formula, symmetry, system, functional, surface energy [J/m²]
Fe8Ga, "R-3, no. 148", (11-20)-oriented surface, DFT (r2SCAN), 2.45
Al2GeTe, "P3m1, no. 156", (0001)-oriented surface, DFT (r2SCAN), 0.03
PdHfF6, "R-3, no. 148", (10-11)-oriented surface, DFT (r2SCAN), 0.48
SiSbH, "P-3m1, no. 164", (0001)-oriented surface, r²SCAN+D4, 0.10
Bi4Ru3IrO14, "R-3m, no. 166", (10-14)-oriented surface, DFT (r2SCAN), 1.00
Ti2Ni2CuAl5, P4/mbm, "(100) surface, 8.7 Å film", DFT (PBEsol), 2.10
monoclinic Nb12O29, -, "(20-1)-oriented surface, O (out of NbO) termination above Nb (out of NbO2), 2 O (out of NbO2), Nb (out of NbO) and 2 O", DFT (r2SCAN), 0.79
Sc4PtNi2Au, "R-3m, no. 166", "(11-20)-oriented surface, slab thickness = 6.8 Å", DFT (r2SCAN), 1.31
CeTi2O6, "P-31m, no. 162", "(11-20)-oriented surface, slab thickness = 10.1 Å", DFT (r2SCAN), 1.09
LiCdCo2Mn4S8, "P-42m, no. 111", (103)-oriented surface, DFT (r2SCAN), 0.72
ZrNiGa, "P-62m, no. 189", "(0001)-oriented surface, non-spin-polarized", DFT (r2SCAN), 2.14
1T-NbSe2, -, "(0001)-oriented surface, Se termination above Nb", r²SCAN+rVV10, 0.21